Computed values

Q: What does r²SCAN+rVV10 give for cubic Mg2Si(110) covered by bixbyite Dy2O3(110)?
A: The work of separation is 1.22 J/m², the shortest nearest-neighbour distance across the interface is 1.97 angstrom and the dipole potential step across the interface is -2.15 eV.

Task: estimate the MGGAC result for neutral interstitial chlorine (Cl_i) in rhombohedral Cl6 Mn1 Na2 Pb1 (R3, No. 146) (30 atoms per supercell).
Answer: net spin magnetisation per cell 14 μ_B and highest spin magnetic moment among all atomic sites 4.593 μ_B